Simulation summary

Ag4 Be2 Ge1 S8 Si1 in Amm2, #38 / DFT (r2SCAN) / unit cell volume (32 atoms) 620.9 Å³
Ba₄Ta₂O₉ (barium tantalum oxide) in P-6, #174 / DFT (r2SCAN) / unit cell volume 267.9 Å³ / number of atoms in the cell 15
FeCoPtNi intermetallic in P4mm, #99 / DFT-LDA / unit cell volume 46.54 Å³ / number of atoms in the cell 4
Cd6 Se5 Te1 in P31m, #157 / bond-order (force field) / unit cell volume (12 atoms) 342.0 Å³
TiCo2Al5 in I4/mmm / MACE-MPA-0 (machine-learned potential) / unit cell volume (Z = 2) 220.3 Å³
GeSiSb2O in Cc / MACE-MPA-0 (machine-learned potential) / unit cell volume 510.1 Å³ / number of formula units Z 4
Mg₈InBi₆ intermetallic in R-3, #148 / r²SCAN+rVV10 / unit cell volume (hexagonal axes) 1271 Å³ / number of formula units Z 3
LiTa2NbO8 in Cm / SCAN+rVV10 / unit cell volume (24 atoms) 315.4 Å³
KCuWS₄ (potassium copper tungsten sulfide) in I-4, #82 / DFT (r2SCAN) / unit cell volume 354.6 Å³ / number of formula units Z 2
Ir₅Ge₃ (iridium germanide) in Pbam, #55 / DFT (r2SCAN) / unit cell volume 234.6 Å³ / number of formula units Z 2
ordered Ga₀.₂Al₀.₈Sb in I-4, #82 / DFT (PBE) / unit cell volume (20 atoms) 604.3 Å³ / volume per atom 30.21 Å³
UAl₃ intermetallic in Pm-3m, #221 / DFT (PBEsol) (remark: not the ground state) / unit cell volume 75.06 Å³ / number of formula units Z 1
TaNb₄ intermetallic in I4/m, #87 / PET-MAD-S 1.6 (machine-learned potential) / unit cell volume 182.3 Å³ / number of formula units Z 2
Sr₂EuAl intermetallic in P4mm, #99 / DFT (PBEsol) / unit cell volume 149.0 Å³ / number of atoms in the cell 4
AuAg₂In intermetallic in I4/mmm, #139 / r²SCAN+rVV10 / unit cell volume (Z = 2) 143.9 Å³
NiAuCu₃In intermetallic in P3m1, #156 / DFT (PBEsol) / unit cell volume (Z = 1) 81.70 Å³
Sr2AgAuAs2 in P-6m2 / PET-OMat-S (machine-learned potential) / unit cell volume (6 atoms) 153.2 Å³
Ba2 O6 Sb1 Ta1 in P4/mmm, #123 / MACE-MPA-0 (machine-learned potential) / unit cell volume 156.3 Å³ / number of formula units Z 1 / volume per atom 15.63 Å³
HgZnS₂ (mercury zinc sulfide) in R3m, #160 / MACE-MPA-0+D3(BJ) (machine-learned potential) / unit cell volume (hexagonal axes) 271.4 Å³ / number of formula units Z 3
ZnGa₂As₂ (zinc gallium arsenide) in Cmmm, #65 / DFT-LDA / unit cell volume 180.5 Å³ / number of atoms in the cell 10
HfNb2Si2C5 in R3m / DFT (PBEsol) / unit cell volume (hexagonal axes) 384.9 Å³ / number of atoms in the cell 30
ScAl₄As₅ (scandium aluminum arsenide) in I-4, #82 / SevenNet-l3i5 (machine-learned potential) / unit cell volume (Z = 2) 491.2 Å³ / volume per atom 24.56 Å³
Ag8 Cl1 In8 Se8 Te7 in C2, #5 / HSEsol / unit cell volume 1917 Å³ / number of formula units Z 2 / volume per atom 29.95 Å³
F1 Na3 Te1 in Pm-3m, #221 / hybrid DFT (HSE06) / unit cell volume 103.0 Å³ / number of atoms in the cell 5 / volume per atom 20.61 Å³
CuAuI₂ (copper gold iodide) in Cmme, #67 / r²SCAN+rVV10 / unit cell volume (Z = 4) 463.7 Å³ / volume per atom 28.98 Å³
Pd₃Al intermetallic in Pm-3m, #221 / MACE-MPA-0 (machine-learned potential) / unit cell volume (Z = 1) 60.18 Å³
FeBSe3 in Pnma / r²SCAN+rVV10 / unit cell volume 1367 Å³ / number of formula units Z 8
Al₄Si₃ (aluminum silicide) in R-3m, #166 / DFT (r2SCAN) / unit cell volume (hexagonal axes) 443.1 Å³ / number of atoms in the cell 21
NaMn₂GaO₄ (sodium manganese gallium oxide) in I-42m, #121 / r²SCAN+U / unit cell volume (Z = 2) 210.6 Å³
BN in P-6m2 / DFT-LDA / unit cell volume (4 atoms) 34.27 Å³
LaPdTe (lanthanum palladium telluride) in P-6m2, #187 / DFT (PBEsol) / unit cell volume 73.38 Å³ / number of formula units Z 1 / volume per atom 24.46 Å³
MoNiAl₂ intermetallic in Fm-3m, #225 / DFT (r2SCAN) / unit cell volume 214.7 Å³ / number of atoms in the cell 16